Calculated properties

r²SCAN gives intermetallic YNi$_{4}$Al$_{8}$(1 1 0) surface [I4/mmm, tetragonal] (terminated by YNi$_{2}$ over 2 Al and, on the other side, terminated by 2 Al over 2 Al and 2 Ni) a mean surface energy of 2.00 J/m² and a mean tensile surface stress averaged over directions of 1.5 N/m.
r²SCAN gives the (101) surface of Sc4CON2 [I4/mmm] (ending in ScO over ScN and, on the other side, ending in ScN over ScC) a mean surface energy of 2.03 J/m² and a mean tensile surface stress averaged over directions of 0.4 N/m.